DFT results

HSE06 predicts that monoclinic Ca2Fe2Ge2C (space group C2/m) has a theoretical smallest direct band-gap energy Eg,dir of 0.61 eV.
r²SCAN predicts that hexagonal BaPd3Cu2 (space group P6/mmm) has a modulus of the palladium nuclear quadrupole coupling e²Qq/h of 171 MHz, a highest nuclear quadrupole resonance frequency of palladium of 50.1 MHz, a Cu-site Vzz of -5.50 ×10²¹ V/m², a η of the EFG at Cu of 0.00, a modulus of the copper nuclear quadrupole coupling e²Qq/h of 29.2 MHz and a highest nuclear quadrupole resonance frequency of copper of 14.6 MHz.
r²SCAN+rVV10 gives R-3c Al2O3(01-12) on P63/mmc BaNiO3(11-20) a W_sep of 1.36 J m-2, a d_min (film–substrate) of 1.87 angstrom and an interface dipole of 1.10 eV.
HSE06 with r²SCAN's spin-orbit shift gives InSe on SnSe2 a theoretical Eg(SnSe2) of 1.45 eV and a theoretical Eg(InSe) of 2.39 eV.
HSE06 + spin-orbit coupling gives holes in orthorhombic Ca2MgBi2 (space group Cmc21) a maximum power factor divided by relaxation time at 600 K of 7.0 ×10¹⁰ W/(m K² s) and a maximum power factor divided by relaxation time at 900 K of 14 ×10¹⁰ W/(m K² s).
r²SCAN+rVV10 shifted to the HSE06 gap predicts that tetragonal SnSe (space group I4/m) has a theoretical offset of the absorption onset above the band gap of 0.41 eV, a lowest photon energy with direct absorption coefficient α_dir ≥ 10 μm⁻¹ of 2.10 eV, an α_direct at λ = 589 nm of 10 per μm and an ideal solar cell efficiency η (thickness L = 0.5 μm, direct absorption) of 20.1 %.
r²SCAN+rVV10 predicts that Fe(110) deposited on AlP(110) (remark: this method failed a lab check: work of separation) has a W_sep of 2.91 J m-2.
r²SCAN predicts that cubic Li3AlN2 (space group Ia-3) (for T = 300 K) has a median MFP of heat-carrying phonons of 45 nm, a median velocity of the phonons responsible for heat conduction of 6.2 km/s and a median relaxation time of heat-carrying phonons of 6.4 ps.
HSE06 predicts that trigonal ZrTi3B2S2 (space group P3m1) has a mean atomic volume of 13.8 Å³/atom.
PBE0-1/3 predicts that rhombohedral MgPb3SnS5 (space group R3m) (uniaxial strain ε = -2.4% along [0001]) has a theoretical bandgap of 1.54 eV.
r²SCAN predicts that Ag2FeGeS4 (space group I-42m) has a maximum local spin magnetic moment μ_spin within a sphere of 3.26 Bohr magnetons.
r²SCAN predicts that the (100) surface of A15 Zr3Au (space group Pm-3n) (ending in Zr2Au over Zr) has a vacuum work function of 3.90 eV.
r²SCAN predicts that orthorhombic AgMnTaS4 (space group Imma) has a net magnetic moment μ of 0.00 Bohr magnetons per atom.
r²SCAN gives orthorhombic VWMo (space group Amm2) a mean atomic volume of 14.9 Å³/atom.
r²SCAN predicts that Ti2BiS (space group R-3m) has a L* of 77, an a* value of 4, a CIELAB yellow-blue coordinate b* of -2 and a chroma C* of 4.
HSE06 + spin-orbit coupling predicts that electron transport in monoclinic Cu2CdSnSeS3 (space group Cm) has a peak τ-scaled power factor σS²/τ at 900 K under the constraint abs(S) ≥ 100 μV K⁻¹ of 7.1 ×10¹⁰ W/(m K² s).
r²SCAN predicts that orthorhombic Pa3NpN7 (space group Cmcm) has a VBM offset between the two spin channels of 0.15 eV and an opposite-spin conduction band edge above the CBM of 0.17 eV.
HSE06 + spin-orbit coupling predicts that electron transport in monoclinic GaAlS3 (space group Cc) has a thermopower S with 1e+18 carriers/cm³ at 600 K of -513 uV/K, a thermopower S with 1e+19 carriers/cm³ at 600 K of -325 uV/K, a thermopower S with 1e+20 carriers/cm³ at 600 K of -194 uV/K and a thermopower S with 1e+21 carriers/cm³ at 600 K of -118 uV/K.
HSE06 gives S on Zn's site in Zn4P6N12S (space group I-43m) an ε(+3/+2) − Ev of 0.07 eV, an Ec − ε(+3/+2) of 5.76 eV, an ε(+2/+1) − Ev of 0.95 eV, an Ec − ε(+2/+1) of 4.88 eV, an ε(+1/0) − Ev of 1.48 eV and an Ec − ε(+1/0) of 4.35 eV.
r²SCAN gives orthorhombic ordered HfGe0.5Si0.5 (space group Amm2) (remark: metallic, and in good metals electrons carry most of the heat) an electron thermal conductivity ke at 300 K (WF law) of 40 W/m-K, a bulk-to-shear modulus ratio of 1.73, a speed of sound (longitudinal) of 4.94 km/s, a shear wave velocity of 2.82 km/s, an average sound velocity of 3.13 km/s, a Debye characteristic temperature of 360 K and a minimum lattice thermal conductivity κ_min of 0.87 W/m-K.
r²SCAN gives triclinic C16H13Cl2P (space group P-1) a r²SCAN energy gap without spin-orbit interaction of 2.19 eV.
r²SCAN predicts that orthorhombic Ba2Ag2Sn (space group Immm) has a rigidity modulus of 17 GPa and a modulus of elasticity of 45 GPa.
r²SCAN with HSE06's shift gives melt-quenched amorphous 62.7HfO2–18.3Ta2O5–18.9SiO2 (mol%) (remark: a learned potential made the glass) a theoretical optical band gap (Tauc) of 4.980 eV and an index of refraction (n) for 633 nm light of 2.018.
r²SCAN predicts that the GaSc–amorphous ZrO2 interface (remark: a learned potential made the glass) has a workfunction of the detached gate metal of 3.17 eV and an unrelaxed work of adhesion of 3.74 J m-2.